## CoZnCsH6 [P312]
r2SCAN results
lowest zone-centre optic mode frequency (negative when imaginary): 50.32 1/cm

## RhCdTlBr6 [P312]
r2SCAN results
lowest zone-centre optic mode frequency (negative when imaginary): 21.72 1/cm